Computed values

## cubic BaSnO3 in Pm-3m
DFT-HSE06 results
hole Fermi surface complexity factor (HSE06): 4.6
hole density-of-states effective mass (HSE06): 5.17 m_0
smallest principal hole effective mass (HSE06): 1.88 m_0
largest principal hole effective mass (HSE06): 1.88 m_0
minimum same-k energy spacing between the topmost valence band and the next near the valence band maximum in HSE06: 0.00 eV
assured HSE06 complexity factor for holes: 4.6